Simulation summary

Calculations on Al₂MgGeN₄ in I-4 with PET-OMAD-S (machine-learned potential) yield a conventional cell volume of 177.3 Å³, a number of atoms in the cell of 16 and a volume per atom of 11.08 Å³.